We ran PET-OMat-S (machine-learned potential) on Co5NiAl6 (Cmmm) and found that its unit cell volume is 280.4 Å³ and its number of atoms in the cell is 24.
When Cd6 F24 H16 In1 N4 Na1 Rb4 (P-1) is calculated with r²SCAN+rVV10, the unit cell volume (Z = 1) is 663.0 Å³.
When Ag6 Cu1 (R-3) is calculated with r²SCAN+SOC, the unit cell volume (hexagonal axes) is 346.4 Å³ and the number of atoms in the cell is 21.
We ran PBEsol on Be1 Cd1 S2 Te2 Zn2 (Pm) and found that its unit cell volume (8 atoms) is 187.2 Å³.
We ran r²SCAN on B4 Cr1 Tb1 (Pbam) and found that its unit cell volume (24 atoms) is 237.6 Å³.
When Al2 Hf1 Zn1 (P4/mmm) is calculated with r²SCAN, the unit cell volume is 65.36 Å³ and the number of atoms in the cell is 4.
We ran r²SCAN on PdAuSe2 (R-3m) and found that its unit cell volume (hexagonal axes, Z = 3) is 278.2 Å³ and its volume per atom is 23.18 Å³.
When Al1 As1 Ga5 N5 (P3m1) is calculated with r²SCAN+rVV10, the unit cell volume (12 atoms) is 153.8 Å³.
When HfRh4Zn2Sn (P4/mmm) is calculated with r²SCAN, the unit cell volume is 120.0 Å³ and the number of atoms in the cell is 8.
When B1 Hg4 Mn8 (Fd-3m) is calculated with PBE, the unit cell volume (Z = 8) is 1895 Å³.
We ran HSE06 on In1 N7 Sc6 (I4/mmm) and found that its unit cell volume is 321.7 Å³ and its number of atoms in the cell is 28.
When stibnite Sb2S3 (Pnma) is calculated with r²SCAN+rVV10, the unit cell volume is 494.6 Å³ and the number of atoms in the cell is 20.
We ran r²SCAN on Pd2Cu (I4/mmm) and found that its unit cell volume is 82.92 Å³, its number of formula units Z is 2 and its volume per atom is 13.82 Å³.
We ran HSE06+D3 on Hf2 Pt1 S1 Se4 Te1 (Cm) and found that its unit cell volume (Z = 2) is 437.8 Å³.
When Ru1 Si1 (Pnma) is calculated with r²SCAN-L, the unit cell volume is 109.0 Å³ and the number of atoms in the cell is 8.
We ran PET-OMat-S (machine-learned potential) on B20 CoSi (P2_13) and found that its unit cell volume is 86.88 Å³ and its number of formula units Z is 4.
When Hf3Sn2O8 (P21/c) is calculated with r²SCAN, the unit cell volume is 702.5 Å³ and the number of atoms in the cell is 52.
When witherite (BaCO3) is calculated with RPBE, the unit cell volume is 332.8 Å³ and the number of formula units Z is 4.
When A15 Mo3Al (Pm-3n) is calculated with r²SCAN, the unit cell volume (8 atoms) is 121.0 Å³ and the volume per atom is 15.13 Å³.
We ran rev-vdW-DF2 on Te2Br (C2/m) and found that its unit cell volume is 413.4 Å³ and its number of atoms in the cell is 12.
We ran r²SCAN+rVV10 on LiBa2GaS4 (P21/m) and found that its unit cell volume (Z = 2) is 395.2 Å³.
We ran MEAM (force field) on Mn1 Ni1 (Cmmm) and found that its unit cell volume (12 atoms) is 140.3 Å³.
We ran HSE06+D3 on Pb2O3 (P21/c) and found that its unit cell volume (20 atoms) is 300.2 Å³ and its volume per atom is 15.01 Å³.
When Co1 Hf2 Mn1 (Fm-3m) is calculated with r²SCAN, the unit cell volume (16 atoms) is 248.6 Å³.
We ran PET-MAD-S 1.6 (machine-learned potential) on C1 Mo1 (P3m1) and found that its unit cell volume (Z = 10) is 238.5 Å³ and its volume per atom is 11.93 Å³.
When RbAgTiF6 (P312) is calculated with BEEF-vdW, the unit cell volume (9 atoms) is 179.6 Å³.
We ran PBEsol on Ru6Ge2Si (P-6) and found that its unit cell volume is 124.5 Å³ and its number of atoms in the cell is 9.
We ran MACE-MPA-0 (machine-learned potential) on Cu2 Li2 O3 (I4_1/amd) and found that its unit cell volume is 348.3 Å³ and its number of atoms in the cell is 28.
We ran optB88-vdW on O12 Rb2 Se4 Zn3 (P2_1/c) and found that its unit cell volume (Z = 4) is 1457 Å³ and its volume per atom is 17.34 Å³.
When H6 Hg1 Zr1 (R-3m) is calculated with PBEsol, the unit cell volume (hexagonal axes) is 197.1 Å³ and the number of formula units Z is 3.
When In1 Na1 Se1 Te1 (R3m) is calculated with SG4, the unit cell volume (hexagonal axes) is 418.8 Å³ and the number of atoms in the cell is 12.
We ran r²SCAN+D3(BJ) on Cd1 Mg1 Te4 Zn2 (R3m) and found that its unit cell volume (hexagonal axes) is 742.6 Å³ and its number of formula units Z is 3.